PbMgCd₄O₂(OH)₆F₄ (space group No. 6) by r2SCAN+rVV10 -> unit cell volume 514.1 Å³, number of atoms in the cell 48, volume per atom 10.71 Å³
HfN (space group P63/mmc) by PBEsol -> unit cell volume 45.34 Å³, number of atoms in the cell 4, volume per atom 11.33 Å³
TiSi₃C₄ (space group No. 25) by r2SCAN -> unit cell volume (8 atoms) 88.12 Å³
Pb₃SeTe₂ (space group No. 156) by PET-OMAD-S (machine-learned potential) -> unit cell volume 245.8 Å³, number of formula units Z 1, volume per atom 40.96 Å³
cuprite Cu₂O by r2SCAN -> unit cell volume 76.56 Å³, number of atoms in the cell 6
Be5H2Se4 (space group I-4) by r2SCAN -> unit cell volume (Z = 2) 317.0 Å³
PrICl₂ (space group No. 11) by r2SCAN+rVV10 -> unit cell volume 230.8 Å³, number of formula units Z 2
YZn₃GaBi₄ (space group No. 1) by r2SCAN+rVV10 -> unit cell volume (Z = 8) 1860 Å³, volume per atom 25.83 Å³
Mg₆AgIn₃ (space group No. 11) by r2SCAN -> unit cell volume (Z = 2) 433.0 Å³
HfTaZrSi6 (space group P2) by HSE06 -> unit cell volume (Z = 1) 139.8 Å³, volume per atom 15.53 Å³
Ga2NSb (space group P-4m2) by PBE -> unit cell volume (4 atoms) 78.37 Å³, volume per atom 19.59 Å³
CsSrH₂F (space group No. 123) by BEEF-vdW -> unit cell volume 119.0 Å³, number of atoms in the cell 5
ScCuSn (space group No. 186) by optPBE-vdW -> unit cell volume (6 atoms) 117.4 Å³
Ba₃SnP₄ (space group No. 62) by r2SCAN+rVV10 -> unit cell volume 939.5 Å³, number of atoms in the cell 32
Au₂Ag₈InSb (space group No. 12) by PBEsol -> unit cell volume 424.2 Å³, number of formula units Z 2
Ta₄Pt (space group No. 12) by PET-OMat-S (machine-learned potential) -> unit cell volume 175.8 Å³, number of atoms in the cell 10
hexagonal close-packed Rh by r2SCAN+rVV10 -> unit cell volume (2 atoms) 27.38 Å³
ordered Ta₀.₅Nb₀.₅Mo₄ (space group No. 65) by r2SCAN+SOC -> unit cell volume 321.6 Å³, number of atoms in the cell 20
YCl (space group No. 166) by r2SCAN+rVV10 -> unit cell volume (hexagonal axes) 332.4 Å³, number of atoms in the cell 12, volume per atom 27.70 Å³
BiOSe (space group I4/mmm) by r2SCAN+rVV10 -> unit cell volume (Z = 4) 244.3 Å³
Pd₈Ge₂As (space group No. 167) by r2SCAN -> unit cell volume (hexagonal axes) 1983 Å³, number of formula units Z 12
MnCr3Al2B4 (space group Cm) by r2SCAN -> unit cell volume (Z = 2) 183.6 Å³, volume per atom 9.179 Å³
Ti₂Mo₃Ni (space group No. 8) by MACE-MPA-0 (machine-learned potential) -> unit cell volume (Z = 2) 183.1 Å³
YFe₁₀Ge₂ (space group No. 139) by r2SCAN -> unit cell volume (Z = 4) 706.7 Å³